DFT results

formula	space group	system	method	ε_s
AgScS₂	No. 160	-	DFT (r2SCAN)	18
HfSi₅N₈	No. 166	on the lattice of GeSi5N8	DFT (PBEsol)	20